Simulation summary

Formula  Symmetry  Functional  Result
monoclinic TiMo3Ge8  Pm  r²SCAN  unit-cell volume (12 atoms) 191.3 Å³
Pb2Ti2P3Cl3  P-6m2  GGA-PBE  volume of the conventional unit cell 213.0 Å³; number of formula units Z 1
orthorhombic Ti4FeB6  Cmmm  r²SCAN  conventional cell volume 206.8 Å³; number of atoms in the cell 22; volume per atom 9.400 Å³
orthorhombic nickel germanide  Pnma  LDA  unit cell volume (8 atoms) 102.3 Å³